[r²SCAN+U] LiCo3O4 in Cmmm: cell volume V = 147.4 Å³, number of formula units Z = 2, volume per atom = 9.210 Å³
[DFT-PBEsol] Cs1 I2 Li1 in Immm: cell volume V (16 atoms) = 653.0 Å³
[DFT (r2SCAN)] Au1 Ba2 Br1 O2 in R-3m: cell volume V (hexagonal axes, Z = 3) = 487.5 Å³
[DFT-PBE] WS2 in Fd-3m: cell volume V = 852.2 Å³, number of formula units Z = 16, volume per atom = 17.75 Å³
[DFT-PBE] LaCo2C2 in I4/mmm: cell volume V = 123.3 Å³, number of formula units Z = 2, volume per atom = 12.33 Å³
[DFT (r2SCAN)] C1 Hf1 Zr1 in P3m1: cell volume V (Z = 1) = 50.88 Å³, volume per atom = 16.96 Å³
[DFT (r2SCAN)] Ba1 Bi2 Mg1 O5 in Immm: cell volume V (18 atoms) = 268.4 Å³
[r²SCAN+rVV10] CuInGeSe4 in I-4: cell volume V = 351.5 Å³, number of atoms in the cell = 14
[DFT (r2SCAN)] Al6 As5 N1 in P31m: cell volume V (12 atoms) = 241.4 Å³, volume per atom = 20.12 Å³
[DFT (LDA)] Al3 Ga1 N3 P1 in Amm2: cell volume V (16 atoms) = 199.4 Å³
[DFT (r2SCAN)] Co1 In2 Tb1 in Pmma: cell volume V (Z = 4) = 343.4 Å³, volume per atom = 21.46 Å³
[PET-OMat-S (machine-learned potential)] Cu1 Mg1 Rh6 in C2/m: cell volume V (Z = 2) = 224.6 Å³
[hybrid DFT (HSE06)] Al1 K1 Sb4 in Pnma: cell volume V = 806.4 Å³, number of atoms in the cell = 24
[r²SCAN+rVV10] PbSn7O16 in P2: cell volume V = 287.5 Å³, number of formula units Z = 1
[DFT (r2SCAN)] Hf1 Ru1 Ta6 in Pmmm: cell volume V = 142.4 Å³, number of atoms in the cell = 8
[hybrid DFT (HSE06)] CaIrRh in Imma: cell volume V = 211.1 Å³, number of atoms in the cell = 12
[rVV10] Ga5 In1 S1 Se5 in Cm: cell volume V = 621.1 Å³, number of formula units Z = 2
[DFT (r2SCAN)] C4 Re1 Ta4 in I4/m: cell volume V = 211.7 Å³, number of atoms in the cell = 18, volume per atom = 11.76 Å³
[DFT (r2SCAN)] Ca2 H1 N1 in R-3m: cell volume V (hexagonal axes) = 191.5 Å³, number of atoms in the cell = 12
[hybrid DFT (HSE06)] Al2 V1 in P6/mmm: cell volume V (Z = 1) = 43.17 Å³
[DFT (r2SCAN)] Sc2TaB6 in P6/mmm: cell volume V (Z = 1) = 86.67 Å³, volume per atom = 9.630 Å³
[DFT (LDA)] Ba2Ca2Hf3TiO12 in P-4: cell volume V = 255.6 Å³, number of formula units Z = 1
[LDA+SOC] Fr2 H3 Rb1 in I4/mmm: cell volume V = 334.8 Å³, number of atoms in the cell = 12
[DFT (r2SCAN)] Cr3 Hf1 Pt12 in P4/mmm: cell volume V = 242.4 Å³, number of atoms in the cell = 16, volume per atom = 15.15 Å³
[DFT-PBEsol] Ca2AgAu3Ge2S8 in P2: cell volume V (16 atoms) = 358.5 Å³, volume per atom = 22.40 Å³
[SevenNet-l3i5 (machine-learned potential)] K2 Se2 Zn1 in Immm: cell volume V = 292.6 Å³, number of formula units Z = 2
[r²SCAN+U] Cs1 F6 Mn1 Zn1 in Imma: cell volume V (36 atoms) = 565.6 Å³
[DFT (r2SCAN)] Ag1 Ba2 Mg1 in Amm2: cell volume V = 325.2 Å³, number of atoms in the cell = 8, volume per atom = 40.64 Å³
[hybrid DFT (HSE06)] HfMoTa2Si4 in Pmmm: cell volume V = 125.5 Å³, number of atoms in the cell = 8
[rVV10] MoPtSe2Te2 in P-3m1: cell volume V = 147.3 Å³, number of atoms in the cell = 6
[MACE-MPA-0 (machine-learned potential)] ZnO in P42/mmc: cell volume V = 49.19 Å³, number of atoms in the cell = 4
[DFT (r2SCAN)] Bi2 Cs1 O4 Rb1 in C2: cell volume V (16 atoms) = 369.6 Å³